Computed values

r²SCAN run on lithium tetrabromopalladate (Li2PdBr4) [#123] finished: unit cell volume (7 atoms) = 183.1 Å³
r²SCAN+U run on KFeI4 [P4/nbm] finished: conventional cell volume = 525.5 Å³, number of formula units Z = 2
r²SCAN run on ScPtNiIn [I-4m2] finished: cell volume (Z = 2) = 131.3 Å³
r²SCAN+SOC run on PbZn3SeSTe2 [Cm] finished: volume of the conventional unit cell = 437.5 Å³, number of atoms in the cell = 16